{"formula": "HgTh₂N₂Te₂", "sg": "P4̄m2, no. 115", "xc": "DFT-HSE06", "total magnetic moment per formula unit [μB]": 0.00}
{"formula": "Ru5Si3", "sg": "Pbam", "xc": "DFT-r2SCAN", "magnetic moment [μB per formula unit]": 0.00}
{"formula": "BeCdGe₂P₄", "sg": "I4̄, no. 82", "xc": "r²SCANh", "total magnetization [μB per formula unit]": 0.00}
{"formula": "Ca₂FeN₃", "sg": "C2/c, no. 15", "xc": "DFT-r2SCAN", "total spin moment [μB/formula unit]": 0.00}
{"formula": "Co2Pd", "sg": "P-3m1", "xc": "RPBE", "magnetic moment per formula unit [μB]": 3.84}
{"formula": "NaCaScF6", "sg": "P-6", "xc": "DFT-r2SCAN", "net moment [μB/formula unit]": 0.00}
{"formula": "Li₄CuCl₅", "sg": "I4/m, no. 87", "xc": "r²SCAN+rVV10", "magnetic moment [μB per formula unit]": 0.00}
{"formula": "Zr3Fe8Cu", "sg": "R3m", "xc": "DFT-r2SCAN", "total magnetic moment [μB per formula unit]": 15.41}
{"formula": "SrWF₆", "sg": "P1̄, no. 2", "xc": "r²SCAN+U", "magnetic moment per formula unit [μB]": 0.00}
{"formula": "CsPd₅BiS₂", "sg": "I4mm, no. 107", "xc": "r²SCAN+rVV10", "magnetic moment per formula unit [μB]": 0.00}
{"formula": "Cs2Au2CdP2", "sg": "C2/m", "xc": "r²SCANh", "net moment [μB/formula unit]": 0.00}
{"formula": "lithium nitridoferrate(III)", "sg": "Ibam, no. 72", "xc": "DFT-PBEsol", "magnetic moment per formula unit [μB]": 0.00}